We ran r2SCAN+rVV10 shifted to the HSE06 gap on C₁₄H₁₈O₂ in #2 and found that its static refractive index n(0) is 1.69, its electronic contribution to the dielectric constant is 2.85, its real refractive index (589 nm) is 1.72, its Δn (long-wavelength limit) is 0.174, its optical birefringence at 589 nm is 0.202 and its Abbe number V_d is 31.
When the (001) facet of NaCdP in #129 is calculated with r2SCAN, the specific surface energy is 0.31 J/m2.